When V<sub>Te</sub> in ZnMgLa<sub>2</sub>Te<sub>5</sub> (space group No. 36) (site 4a at 0 0.29 0.02) is calculated with DD-RSH-CAM (remark: further charges may be stable), the E(2+/+) - E<sub>VBM</sub> is 1.11 eV, the E<sub>CBM</sub> - E(2+/+) is 0.29 eV, the E(+/0) - E<sub>VBM</sub> is 1.28 eV and the E<sub>CBM</sub> - E(+/0) is 0.13 eV.